Formula & Space group & Theory & Largest atom-resolved magnetic moment [Bohr magnetons] & Magnetisation μ$_{0M}$ [T] & Modulus of the electron spin polarization P(E$_{F}$) [%] & Energy of the lowest non-ferromagnetic order relative to the ferromagnetic state [meV per magnetic atom] \\
\hline
Ba$_{2}$HfMoO$_{6}$ & P4/mmm & r2SCAN & 1.05 & 0.00 & 0.0 & -16 \\